First-principles data

formula, space group, system, method, remark, magnetic moment per atom [Bohr magnetons per atom], experimental value
Mg3AgSb3, P21, -, r2SCAN+rVV10, -, 0.00, -
MgAg3, Pmmn, -, r2SCAN meta-GGA, -, 0.00, -
Zr6MnCu, I4/mmm, -, r2SCAN meta-GGA, -, 0.28, -
Fe2Sc2Sb2O9, Pbam, -, r2SCAN+U+rVV10, -, 0.00, -
ZrNiSn half-Heusler, -, -, HSE06 hybrid DFT, -, 0.00, -
ordered Mg0.75Zn0.25Au, P4/mmm, -, r2SCAN meta-GGA, -, 0.00, -
AlCr3O6, P-3m1, -, r2SCAN+U, -, 0.00, -
CrSi3, P6222, -, r2SCAN meta-GGA, -, 0.00, -
Sb2CrO2Te3, I4/mmm, -, HSE06 hybrid DFT, -, 0.37, -
Ba2FeTe3, Pnma, -, r2SCAN+rVV10, -, 0.00, -
MnS6F2, C2/m, -2.4% biaxial strain in the (010) plane, OFR2, -, 0.56, -
Cs2AlTi2BO8, I-42d, -, r2SCAN meta-GGA, -, 0.00, -
FePtBr6, C2/c, -, r2SCAN+U+rVV10, -, 0.00, -
half-Heusler YPdSb, -, -, r2SCAN+rVV10, -, 0.00, -
Y2Sc2Si2O, I4/mmm, -, r2SCAN meta-GGA, -, 0.23, -
RbCdNiCl6, C2, -, r2SCAN+U+rVV10, -, 0.00, -
Fe4ZnGa3, R-3m, -, r2SCAN meta-GGA, -, 1.25, -
Y3ZnSn2, Pnma, -, r2SCAN meta-GGA, -, 0.06, -
Gd2O2Te, I4/mmm, "(101) surface, 11.2 Å film", DFT (PBEsol), -, 2.80, -
Sc2BiTe, Pbcm, -, r2SCAN meta-GGA, -, 0.00, -
MoNi14Ge, P4/mmm, -, r2SCAN meta-GGA, -, 0.00, -
Co2TaIn, Fm-3m, -, r2SCAN meta-GGA, -, 0.50, -
Fe6RhIr, P4/mmm, -, r2SCAN meta-GGA, -, 2.40, -
TaPd2, C2/m, -, r2SCAN meta-GGA, -, 0.00, -
Y2AuSn, Amm2, -, r2SCAN meta-GGA, -, 0.00, -
NpTi4S8, R-3m, -, r2SCAN meta-GGA, -, 0.00, -
CoZn6, Cmmm, -, r2SCAN meta-GGA, -, 0.00, -
NdN, P63/mmc, -, r2SCAN meta-GGA, 4f moments left out, 0.00, "NdN (NaCl type, Fm-3m): saturation moment per atom = 1.55 μB (0 K)"
Rb3AgCu2Cl8, P-3m1, -, r2SCAN+rVV10, -, 0.00, -
K2CuSi4O10, P21/m, -, r2SCAN meta-GGA, -, 0.00, -
Fe3Pt, Pm-3n, spins parallel, BEEF-vdW, -, 2.20, "Fe3Pt (Cu3Au (L1_2) type, ordered, Pm-3m): saturation moment per atom = 2.2 μB (extrapolated to 0 K, magnetization)"
Na2Li2IrO4, C2/m, -, r2SCAN meta-GGA, -, 0.11, -